First-principles data

Tm(SeO3)F in P21/c, at 300 K by DFT-r2SCAN => frequency below which heat is carried (50%) 50 cm-1, frequency below which heat is carried (90%) 158 cm-1
monoclinic rhenium trioxyfluoride in No. 13, at 300 K by r2SCAN+rVV10 => frequency below which heat is carried (50%) 36 cm-1, frequency below which heat is carried (90%) 649 cm-1
YSb5O12 in R-3m, at 300 K by DFT-r2SCAN => frequency below which heat is carried (50%) 76 cm-1, frequency below which heat is carried (90%) 620 cm-1
trigonal Hf2(CN2)N2 in No. 164, at 300 K by DFT-r2SCAN => frequency below which heat is carried (50%) 76 cm-1, frequency below which heat is carried (90%) 518 cm-1
rhombohedral Sr3AgSbO6 in No. 167, at 300 K by DFT-r2SCAN => frequency below which heat is carried (50%) 52 cm-1, frequency below which heat is carried (90%) 195 cm-1
MnPtSe4 in C2/m, at 600 K by r2SCAN+rVV10 => frequency below which heat is carried (50%) 56 cm-1, frequency below which heat is carried (90%) 107 cm-1
inverse spinel Mg2SnO4 in Imma, at 600 K by DFT-r2SCAN => frequency below which heat is carried (50%) 79 cm-1, frequency below which heat is carried (90%) 250 cm-1
BaPr2Sc2O7 in P42/mnm, at 600 K by DFT-r2SCAN => frequency below which heat is carried (50%) 50 cm-1, frequency below which heat is carried (90%) 250 cm-1
Sr3TiGe2O9 in P-3m1, at 600 K by DFT-r2SCAN => frequency below which heat is carried (50%) 105 cm-1, frequency below which heat is carried (90%) 349 cm-1
orthorhombic Sc2TiO5 in No. 36, at 600 K by DFT-r2SCAN => frequency below which heat is carried (50%) 79 cm-1, frequency below which heat is carried (90%) 293 cm-1
monoclinic CoVO4 in No. 12, at 600 K by r2SCAN+U => frequency below which heat is carried (50%) 99 cm-1, frequency below which heat is carried (90%) 333 cm-1
monoclinic YSc5N6 in No. 12, at 300 K by DFT-r2SCAN => frequency below which heat is carried (50%) 100 cm-1, frequency below which heat is carried (90%) 305 cm-1
rhombohedral Ca4NiO6 in No. 167, at 300 K by r2SCAN+U => frequency below which heat is carried (50%) 96 cm-1, frequency below which heat is carried (90%) 276 cm-1
rhombohedral BTe in No. 166, at 300 K by r2SCAN+rVV10 => frequency below which heat is carried (50%) 85 cm-1, frequency below which heat is carried (90%) 140 cm-1
CrOSe in C2/m, at 600 K by DFT-r2SCAN => frequency below which heat is carried (50%) 66 cm-1, frequency below which heat is carried (90%) 190 cm-1
rhombohedral aluminum trifluoride, at 300 K by DFT-r2SCAN => frequency below which heat is carried (50%) 162 cm-1, frequency below which heat is carried (90%) 407 cm-1
orthorhombic Lu3RuO7 in No. 38, at 600 K by DFT-r2SCAN => frequency below which heat is carried (50%) 50 cm-1, frequency below which heat is carried (90%) 264 cm-1
CuAuIn2Te4 in I-42m, at 300 K by r2SCAN+rVV10 => frequency below which heat is carried (50%) 39 cm-1, frequency below which heat is carried (90%) 70 cm-1
hexagonal aluminium monoselenide in No. 186, at 300 K by r2SCAN+rVV10 => frequency below which heat is carried (50%) 67 cm-1, frequency below which heat is carried (90%) 111 cm-1
cubic BaSrAuP in No. 216, at 300 K by r2SCAN+rVV10 => frequency below which heat is carried (50%) 49 cm-1, frequency below which heat is carried (90%) 161 cm-1
tetragonal CaMg2SbN in No. 123, at 300 K by DFT-r2SCAN => frequency below which heat is carried (50%) 88 cm-1, frequency below which heat is carried (90%) 257 cm-1
monoclinic LiBaBS3 in No. 14, at 300 K by DFT-r2SCAN => frequency below which heat is carried (50%) 32 cm-1, frequency below which heat is carried (90%) 78 cm-1
monoclinic FePS in No. 14, at 300 K by DFT-r2SCAN => frequency below which heat is carried (50%) 178 cm-1, frequency below which heat is carried (90%) 289 cm-1
hexagonal Ta5N6 in No. 193, at 300 K by DFT-r2SCAN => frequency below which heat is carried (50%) 116 cm-1, frequency below which heat is carried (90%) 178 cm-1